crystal & symmetry & method & result \\
\hline
InCl3 & C2/m & r²SCANh & cell volume V 448.6 Å³; number of atoms in the cell 16 \\
Hf2PtNiGe2 & P-4m2 & PET-OMat-S (machine-learned potential) & volume of the unit cell (Z = 1) 109.2 Å³ \\
KAgC2 & P4/mmm & HSE06 & cell volume V (Z = 1) 98.97 Å³ \\
Pb2GeSn & P3m1 & GGA-PBE & unit-cell volume 293.8 Å³; number of formula units Z 2; volume per atom 36.73 Å³ \\
Ru2CuAl3 & P3m1 & optB88-vdW & conventional cell volume 87.02 Å³; number of formula units Z 1; volume per atom 14.50 Å³ \\
CoScTaO5 & Cmc2_1 & GGA-PBE & unit cell volume (Z = 4) 412.2 Å³ \\
KSr2Cu2 & P-6m2 & r²SCAN & unit cell volume 193.4 Å³; number of atoms in the cell 5 \\
CoWF6 & R-3 & r²SCAN & conventional cell volume (hexagonal axes, 24 atoms) 313.8 Å³ \\
NaTa2O6 & Fd-3m & GGA-PBEsol & unit cell volume 1141 Å³; number of formula units Z 8 \\
InGaTe2 & Pnma & r²SCAN+rVV10 & unit cell volume 526.1 Å³; number of formula units Z 4 \\
PdS2Br6 & P-1 & rev-vdW-DF2 & unit-cell volume (9 atoms) 255.5 Å³; volume per atom 28.39 Å³ \\
VZrPtS6 & P3m1 & rVV10 & cell volume V 181.5 Å³; number of formula units Z 1; volume per atom 20.17 Å³ \\
Mg2Pb3S5 & R-3m & HSE06 & cell volume (hexagonal axes) 685.5 Å³; number of formula units Z 3 \\
BiSeBr & P3m1 & rev-vdW-DF2 & unit cell volume 94.83 Å³; number of atoms in the cell 3 \\
CaPd4O8 & R-3m & BEEF-vdW & cell volume (hexagonal axes, 39 atoms) 572.8 Å³ \\
TaNbC2 & R3m & r²SCAN & unit cell volume (hexagonal axes) 136.7 Å³; number of formula units Z 3 \\